compound	symmetry	functional	remark	result
gray arsenic	-	RPBE	it relaxed far from the starting structure	unit cell volume (hexagonal axes) 248.3 Å³; number of atoms in the cell 6
PbSnCdSe3	C2	PET-OMat-S (machine-learned potential)	-	cell volume V (12 atoms) 327.3 Å³
rhombohedral GdNi12B6 (gadolinium nickel boride)	R-3m, rhombohedral	PBE+U	-	volume of the conventional unit cell (hexagonal axes) 575.7 Å³; number of atoms in the cell 57
tetragonal KAu4Sn2 intermetallic	I-4c2, tetragonal	DFT (r2SCAN)	-	unit cell volume 661.9 Å³; number of atoms in the cell 28
tetragonal IrNi3Si8 (iridium nickel silicide)	P4/mmm, tetragonal	GFN1-xTB (tight binding)	-	unit cell volume 184.2 Å³; number of atoms in the cell 12
cubic Al4As3Bi	P-43m, cubic	LAK	-	unit cell volume (Z = 1) 207.1 Å³
orthorhombic ScCoSi (scandium cobalt silicide)	Pnma, orthorhombic	DFT (r2SCAN)	-	cell volume (Z = 4) 172.9 Å³
monoclinic Cs4Cr6S7 (cesium chromium sulfide)	Pm, monoclinic	r²SCAN+rVV10	-	cell volume 447.8 Å³; number of formula units Z 1; volume per atom 26.34 Å³